Computed values

| compound | space group | case | theory | remark | computed band-gap energy [eV] | experiment |
|---|---|---|---|---|---|---|
| Ba2Pt3Zn14 | R3m | no spin | r2SCAN | - | 0.00 | - |
| CoO(OH) | Pmn2_1 | - | PBE0 | - | 4.14 | - |
| HfSiO4 | F-43m | - | B3LYP | - | 6.61 | HfSiO4 (amorphous): band gap 6.0 eV |
| UZrB24 | R-3m | - | r2SCAN | - | 0.00 | - |
| PbTiO3 | R32 | - | GW (G₀W₀@PBEsol) | - | 1.40 | - |
| gray As | R-3m | (11-20) surface, 13.3 Å film | PBE | - | 0.00 | bulk As (grey amorphous): band gap 1.2 eV (300 K) |
| palmierite-type Sr3V2O8 | - | - | PBE0 | - | 6.17 | optical gap 3.85 eV (rhombohedral, fundamental absorption boundary, optical absorption) |
| CsNiTlAs2 | Cmcm | - | HSE06 | - | 1.09 | - |
| Sn4GeSi7 | Pm | -3% biaxial strain in the (001) plane, other dimensions held | PBE | doubtful: so small a gap may close between the k-points | 0.08 | - |
| GaInO3 | R3 | - | HSEsol | - | 3.22 | GaInO3 (β-Ga2O3 type, C2/m): band gap 3.3 eV (approximate) |
| Mg2ScRuO6 | P1 | - | r2SCAN | - | 1.40 | - |
| B3 ZnO | - | +2.4% uniaxial strain along [110], other dimensions held | r2SCAN | - | 1.06 | unstrained ZnO (zinc blende, F-43m): band gap 3.27 eV |
| BP | F-43m | on the lattice of BAs | HSE06 | - | 2.18 | unstrained BP (F-43m): band gap 2.1 eV (indirect) |
| Mg2Si | Fm-3m | +1% biaxial strain in the (110) plane | GW (G₀W₀@PBE) | - | 0.55 | unstrained Mg2Si (antifluorite, Fm-3m): band gap 0.78 eV |
| AgBiTe2 | P3_221 | - | HSEsol | - | 0.62 | AgBiTe2 (rocksalt (B1), Fm-3m): band gap 0.3 eV |
| monazite-type CaSO4 | P2_1/c | - | DD-RSH-CAM | - | 10.74 | - |